BiCl$_6$NaV (space group P$\bar{3}$1c, trigonal) / HSE06 hybrid DFT / sizes of the largest moments within atomic spheres (V) 2.51 μB